Computed values

With r2SCAN+rVV10, we obtain for monoclinic C12H10Br2N2 (space group No. 14) an EFG tensor eigenvalue Vzz for N of -9.63 ×10²¹ V/m², a N quadrupolar asymmetry parameter ηQ of 0.25, a N quadrupolar coupling constant CQ (absolute value) of 4.76 MHz, a maximum nitrogen nuclear quadrupole resonance (NQR) frequency of 3.87 MHz, an EFG tensor eigenvalue Vzz for Br of 70.8 ×10²¹ V/m² and a Br quadrupolar asymmetry parameter ηQ of 0.06.
Calculations on trigonal InAgBaF6 (space group No. 149) with r2SCAN meta-GGA yield an EFG tensor eigenvalue Vzz for In of 1.13 ×10²¹ V/m², an In quadrupolar asymmetry parameter ηQ of 0.00, an In quadrupolar coupling constant CQ (absolute value) of 21.1 MHz, a maximum indium nuclear quadrupole resonance (NQR) frequency of 3.52 MHz, an EFG tensor eigenvalue Vzz for F of 6.38 ×10²¹ V/m² and a F quadrupolar asymmetry parameter ηQ of 0.68.
Calculations on Sc2ZrFe (space group Imm2) with r2SCAN meta-GGA yield an EFG tensor eigenvalue Vzz for Zr of 6.56 ×10²¹ V/m², a Zr quadrupolar asymmetry parameter ηQ of 0.50, a Zr quadrupolar coupling constant CQ (absolute value) of 27.9 MHz, a maximum zirconium nuclear quadrupole resonance (NQR) frequency of 8.02 MHz, an EFG tensor eigenvalue Vzz for Fe of -4.17 ×10²¹ V/m² and a Fe quadrupolar asymmetry parameter ηQ of 0.52.
Calculations on Mo2RhPt5 (space group Amm2) with r2SCAN meta-GGA yield an EFG tensor eigenvalue Vzz for Rh of 2.46 ×10²¹ V/m² and a Rh quadrupolar asymmetry parameter ηQ of 0.67.
With r2SCAN meta-GGA, we obtain for orthorhombic In4AgPdSr2 (space group No. 38) an EFG tensor eigenvalue Vzz for Pd of 5.40 ×10²¹ V/m², a Pd quadrupolar asymmetry parameter ηQ of 0.61, a Pd quadrupolar coupling constant CQ (absolute value) of 86.2 MHz, a maximum palladium nuclear quadrupole resonance (NQR) frequency of 24.3 MHz, an EFG tensor eigenvalue Vzz for Ag of 4.77 ×10²¹ V/m² and an Ag quadrupolar asymmetry parameter ηQ of 0.46.
Calculations on monoclinic CrWV3 (space group No. 12) with r2SCAN meta-GGA yield an EFG tensor eigenvalue Vzz for W of -2.44 ×10²¹ V/m², a W quadrupolar asymmetry parameter ηQ of 0.34, an EFG tensor eigenvalue Vzz for Cr of -0.69 ×10²¹ V/m², a Cr quadrupolar asymmetry parameter ηQ of 0.21, a Cr quadrupolar coupling constant CQ (absolute value) of 2.50 MHz and a maximum chromium nuclear quadrupole resonance (NQR) frequency of 1.26 MHz.
With r2SCAN meta-GGA, we obtain for CaAg2Al5 (space group Immm) an EFG tensor eigenvalue Vzz for Ca of 2.12 ×10²¹ V/m², a Ca quadrupolar asymmetry parameter ηQ of 0.17, a Ca quadrupolar coupling constant CQ (absolute value) of 2.09 MHz, a maximum calcium nuclear quadrupole resonance (NQR) frequency of 0.447 MHz, an EFG tensor eigenvalue Vzz for Ag of 1.96 ×10²¹ V/m² and an Ag quadrupolar asymmetry parameter ηQ of 0.76.
With r2SCAN+rVV10, we obtain for orthorhombic AgGe2SbTe4 (space group No. 42) an EFG tensor eigenvalue Vzz for Sb of -5.14 ×10²¹ V/m², a Sb quadrupolar asymmetry parameter ηQ of 0.75, a Sb quadrupolar coupling constant CQ (absolute value) of 67.5 MHz and a maximum antimony nuclear quadrupole resonance (NQR) frequency of 18.6 MHz.